Calculated properties

When B2 ZnAu [No. 221] is calculated with RPBE, the unit cell volume is 33.41 Å³ and the number of formula units Z is 1.